## tetragonal AgAuEr (space group I4mm, tetragonal)
PBEsol results
cell volume V: 121.8 Å³
number of atoms in the cell: 6

## BaCaCu4O4 (space group I-4m2)
rigid-ion Morse (force field) results
remark: doubtful: it relaxed to a cell whose proportions differ from the given one's by over 8%
unit cell volume: 276.9 Å³
number of formula units Z: 2

## Li2Lu3P4 (space group R-3m)
r²SCAN+rVV10 results
unit cell volume (hexagonal axes, 27 atoms): 519.2 Å³
volume per atom: 19.23 Å³

## tetragonal Al3IrNiPt (space group P4mm, tetragonal)
r2SCAN results
cell volume V: 79.19 Å³
number of formula units Z: 1

## trigonal Hg5MgS2Te4 (space group P3m1, trigonal)
PET-OMat-S (machine-learned potential) results
volume of the conventional unit cell (12 atoms): 397.4 Å³

## tetragonal Ir3Sc2Si4Zn (space group P-4m2, tetragonal)
r2SCAN results
volume of the unit cell (Z = 1): 158.0 Å³

## rock-salt strontium monoxide
PET-MAD-S 1.6+D3(BJ) (machine-learned potential) results
unit cell volume (Z = 4): 136.1 Å³

## HfW3Si3Ge (space group Pm)
PBE results
volume of the unit cell (Z = 1): 122.8 Å³

## rhombohedral As2In5Sb3 (space group R3m, rhombohedral)
PBEsol results
conventional cell volume (hexagonal axes): 976.4 Å³
number of formula units Z: 3
volume per atom: 32.55 Å³

## tetragonal O7Pr2Sc2Sr (space group I4/mmm, tetragonal)
PBEsol results
cell volume (Z = 2): 328.8 Å³

## tetragonal Nb3Ru4Zn (space group I4/mmm, tetragonal)
r2SCAN results
cell volume: 241.9 Å³
number of atoms in the cell: 16

## rhombohedral Mo3V2 (space group R-3m, rhombohedral)
HSE06 results
cell volume (hexagonal axes, Z = 3): 216.0 Å³

## rhombohedral As6Ga7Sb (space group R3m, rhombohedral)
PBEsol results
cell volume (hexagonal axes, 42 atoms): 986.5 Å³

## tetragonal AsCa2HgN (space group P4/mmm, tetragonal)
r2SCAN results
cell volume (Z = 1): 102.0 Å³

## rhombohedral HfMgN2 (space group R-3m, rhombohedral)
PET-OMat-S (machine-learned potential) results
unit-cell volume (hexagonal axes): 136.2 Å³
number of atoms in the cell: 12

## orthorhombic K2Ni3S4 (space group Fddd, orthorhombic)
PBE results
unit cell volume: 1562 Å³
number of formula units Z: 8

## tetragonal CuGa2S4 (space group I-4, tetragonal)
LDA results
unit cell volume (14 atoms): 264.8 Å³

## tetragonal MgNi2Ta (space group P4/mmm, tetragonal)
LDA results
cell volume V: 56.02 Å³
number of formula units Z: 1

## triclinic C6H6N4O8 (space group P-1, triclinic)
r²SCAN+rVV10 results
unit cell volume: 412.8 Å³
number of atoms in the cell: 48

## C4H14N12O2 (space group P21/c)
r²SCAN+rVV10 results
volume of the conventional unit cell: 505.0 Å³
number of atoms in the cell: 64

## D019 Ir3W (space group P6_3/mmc, hexagonal)
r²SCAN+rVV10 results
unit cell volume (Z = 2): 114.7 Å³

## CaLa6Y5 (space group C2/m)
r2SCAN results
cell volume V: 869.8 Å³
number of atoms in the cell: 24
volume per atom: 36.24 Å³

## Ca2YH7 (space group Imm2)
r2SCAN results
unit cell volume: 222.4 Å³
number of formula units Z: 2
volume per atom: 11.12 Å³

## AlB2-type niobium diboride
PET-OMat-S (machine-learned potential) results
conventional cell volume (Z = 1): 28.05 Å³
volume per atom: 9.349 Å³